Task: estimate the DFT-r2SCAN result for paired Ge-on-Te and Te-on-Ge antisites in Sc<sub>2</sub>GeTe in P6<sub>3</sub>/mmc (charge: 0).
Answer: defect formation energy E<sub>form</sub> of a closely spaced antisite pair 0.98 eV

Task: estimate the DFT-r2SCAN result for paired Cu-on-Si and Si-on-Cu antisites in LaCuSi in P6<sub>3</sub>/mmc (charge: 0).
Answer: defect formation energy E<sub>form</sub> of a closely spaced antisite pair 0.79 eV

Task: estimate the DFT-r2SCAN result for paired Cu-on-Zn and Zn-on-Cu antisites in Cu<sub>6</sub>ZnO<sub>8</sub> in Fm-3m (charge: 0).
Answer: defect formation energy E<sub>form</sub> of a closely spaced antisite pair 1.13 eV

Q: What does DFT-r2SCAN give for O and Se on each other's sites in Sc2O2(SeO3) in P21/c (charge: 0) (remark: ends as another defect, in which an exchanged atom lies far from the site that it was given)?
A: The defect formation energy E<sub>form</sub> of a closely spaced antisite pair is 7.65 eV.